AgBiCoF$_6$ (P$\bar{3}$1c) was studied in r2SCAN+U, where its silver 4d occupation number per atom equals 10, its Ag 4d-band center vs. VBM (occupied states) equals -0.74 eV, its bismuth 6s occupation number per atom equals 1.9, its Bi 6s-band center vs. VBM (occupied states) equals -8.62 eV, its bismuth 6p occupation number per atom equals 0.9 and its Bi 6p-band center vs. VBM (occupied states) equals -5.37 eV. Within r²SCAN, BaLaMg$_2$ (Pmm2) is found to have a barium 5p occupation number per atom of 6.0, a Ba 5p-band center vs. E$_F$ (occupied states) of -14.06 eV, a lanthanum 5d occupation number per atom of 2.9, a La 5d-band center vs. E$_F$ (occupied states) of -1.05 eV, a lanthanum 4f occupation number per atom of 0.1 and a La 4f-band center vs. E$_F$ (occupied states) of -0.54 eV. Within r²SCAN, LiYb(CN2)2 (Pbcn) is found to have a nitrogen 2p occupation number per atom of 4.0 and a N 2p-band center vs. VBM (occupied states) of -3.52 eV. TiFePtZn (F-43m) was studied in r²SCAN, where its titanium 3d occupation number per atom equals 3.0, its Ti 3d-band center vs. E$_F$ (occupied states) equals -2.21 eV, its iron 3d occupation number per atom equals 6.8, its Fe 3d-band center vs. E$_F$ (occupied states) equals -2.17 eV, its platinum 5d occupation number per atom equals 9.0 and its Pt 5d-band center vs. E$_F$ (occupied states) equals -4.13 eV. Within r²SCAN, Li$_3$TlRh$_2$O$_6$ (C2/m) is found to have a thallium 6s occupation number per atom of 0.9, a Tl 6s-band center vs. VBM (occupied states) of -5.77 eV, a thallium 6p occupation number per atom of 0.7, a Tl 6p-band center vs. VBM (occupied states) of -4.89 eV, a rhodium 4d occupation number per atom of 7.3 and a Rh 4d-band center vs. VBM (occupied states) of -2.17 eV. Y$_5$SnTe$_4$ (I4/m) was studied in r2SCAN+rVV10, where its tellurium 5s occupation number per atom equals 1.6, its Te 5s-band center vs. E$_F$ (occupied states) equals -12.86 eV, its tellurium 5p occupation number per atom equals 4.5 and its Te 5p-band center vs. E$_F$ (occupied states) equals -4.54 eV. Within r²SCAN, Ag$_5$Ga$_2$Al$_2$ (C2/m) is found to have a silver 4d occupation number per atom of 9.8, an Ag 4d-band center vs. E$_F$ (occupied states) of -5.36 eV, a gallium 4s occupation number per atom of 1.2, a Ga 4s-band center vs. E$_F$ (occupied states) of -6.25 eV, a gallium 4p occupation number per atom of 2.3 and a Ga 4p-band center vs. E$_F$ (occupied states) of -4.10 eV. Within r²SCAN, Fe$_6$Ga$_2$C (P4/mmm) is found to have an iron 3d occupation number per atom of 6.7, a Fe 3d-band center vs. E$_F$ (occupied states) of -2.72 eV, a gallium 4s occupation number per atom of 1.3, a Ga 4s-band center vs. E$_F$ (occupied states) of -7.52 eV, a gallium 4p occupation number per atom of 2.7 and a Ga 4p-band center vs. E$_F$ (occupied states) of -3.79 eV. TiIrPdCu (F$\bar{4}$3m) was studied in r²SCAN, where its copper 3d occupation number per atom equals 9.7 and its Cu 3d-band center vs. E$_F$ (occupied states) equals -2.70 eV. LaPtAgSn$_2$ (P4/nmm) was studied in r²SCAN, where its silver 4d occupation number per atom equals 9.8, its Ag 4d-band center vs. E$_F$ (occupied states) equals -5.07 eV, its tin 5s occupation number per atom equals 1.4, its Sn 5s-band center vs. E$_F$ (occupied states) equals -7.80 eV, its tin 5p occupation number per atom equals 2.9 and its Sn 5p-band center vs. E$_F$ (occupied states) equals -3.03 eV. PaHCl$_2$ (P6$_3$/mmc) was studied in r2SCAN+rVV10, where its chlorine 3p occupation number per atom equals 5.2 and its Cl 3p-band center vs. E$_F$ (occupied states) equals -6.00 eV. CsKTlSb (Amm2) was studied in r2SCAN+rVV10, where its cesium 5p occupation number per atom equals 5.9, its Cs 5p-band center vs. VBM (occupied states) equals -9.82 eV, its potassium 3p occupation number per atom equals 6.0, its K 3p-band center vs. VBM (occupied states) equals -14.88 eV, its thallium 6s occupation number per atom equals 1.7 and its Tl 6s-band center vs. VBM (occupied states) equals -5.93 eV. Ba3SbO (Cmcm) was studied in r2SCAN+rVV10, where its barium 5p occupation number per atom equals 5.9, its Ba 5p-band center vs. E$_F$ (occupied states) equals -14.14 eV, its antimony 5s occupation number per atom equals 1.8, its Sb 5s-band center vs. E$_F$ (occupied states) equals -8.67 eV, its antimony 5p occupation number per atom equals 4.8 and its Sb 5p-band center vs. E$_F$ (occupied states) equals -1.86 eV. Within r2SCAN+rVV10, NiV$_2$Te$_6$ (C2/m) is found to have a tellurium 5p occupation number per atom of 4.2 and a Te 5p-band center vs. E$_F$ (occupied states) of -3.14 eV. Within r2SCAN+rVV10, KSb (P2$_1$/c) is found to have a potassium 3p occupation number per atom of 6.0, a K 3p-band center vs. VBM (occupied states) of -14.72 eV, an antimony 5s occupation number per atom of 1.7, a Sb 5s-band center vs. VBM (occupied states) of -8.67 eV, an antimony 5p occupation number per atom of 3.9 and a Sb 5p-band center vs. VBM (occupied states) of -1.81 eV. CaGa$_2$Al (Cmcm) was studied in r²SCAN, where its gallium 4s occupation number per atom equals 1.2, its Ga 4s-band center vs. E$_F$ (occupied states) equals -6.38 eV, its gallium 4p occupation number per atom equals 2.4, its Ga 4p-band center vs. E$_F$ (occupied states) equals -3.18 eV, its aluminum 3p occupation number per atom equals 2.2 and its Al 3p-band center vs. E$_F$ (occupied states) equals -3.65 eV. Within r²SCAN, TaW$_3$ (P4/mmm) is found to have a tantalum 5d occupation number per atom of 4.0, a Ta 5d-band center vs. E$_F$ (occupied states) of -2.51 eV, a tungsten 5d occupation number per atom of 4.9 and a W 5d-band center vs. E$_F$ (occupied states) of -2.62 eV. Within r2SCAN+rVV10, C$_{12}$H$_{13}$N$_5$O$_2$S (P$\bar{1}$) is found to have a nitrogen 2p occupation number per atom of 3.5, a N 2p-band center vs. VBM (occupied states) of -5.20 eV, a sulfur 3p occupation number per atom of 4.3 and a S 3p-band center vs. VBM (occupied states) of -1.39 eV. Within r²SCAN, Sc$_4$CuAu$_2$Zn (R$\bar{3}$m) is found to have a zinc 3d occupation number per atom of 9.9 and a Zn 3d-band center vs. E$_F$ (occupied states) of -7.42 eV. CaGe$_3$Br$_8$ (R$\bar{3}$m) was studied in r2SCAN+rVV10, where its germanium 4s occupation number per atom equals 2.0, its Ge 4s-band center vs. VBM (occupied states) equals -6.10 eV, its germanium 4p occupation number per atom equals 1.6, its bromine 4p occupation number per atom equals 5.4 and its Br 4p-band center vs. VBM (occupied states) equals -2.27 eV. Within r2SCAN+rVV10, USnSe$_3$ (P2$_1$/m) is found to have a selenium 4p occupation number per atom of 4.4 and a Se 4p-band center vs. VBM (occupied states) of -2.90 eV. Gd$_3$Mg$_3$CuAl$_2$ (P$\bar{6}$2m) was studied in r²SCAN, where its gadolinium 5d occupation number per atom equals 2.4, its Gd 5d-band center vs. E$_F$ (occupied states) equals -1.42 eV, its gadolinium 4f occupation number per atom equals 7.0, its Gd 4f-band center vs. E$_F$ (occupied states) equals -5.31 eV, its copper 3d occupation number per atom equals 9.8 and its Cu 3d-band center vs. E$_F$ (occupied states) equals -2.95 eV. Within r²SCAN, Li2Mg2NiRhIn2 (P-4m2) is found to have a nickel 3d occupation number per atom of 9.0, a Ni 3d-band center vs. E$_F$ (occupied states) of -1.49 eV, a rhodium 4d occupation number per atom of 8.7, a Rh 4d-band center vs. E$_F$ (occupied states) of -2.12 eV, an indium 5s occupation number per atom of 1.4 and an In 5s-band center vs. E$_F$ (occupied states) of -6.06 eV. Ca$_2$La$_2$Ru (P4/mmm) was studied in r²SCAN, where its lanthanum 5d occupation number per atom equals 2.4, its La 5d-band center vs. E$_F$ (occupied states) equals -1.51 eV, its lanthanum 4f occupation number per atom equals 0.2, its La 4f-band center vs. E$_F$ (occupied states) equals -1.52 eV, its ruthenium 4d occupation number per atom equals 7.6 and its Ru 4d-band center vs. E$_F$ (occupied states) equals -2.12 eV.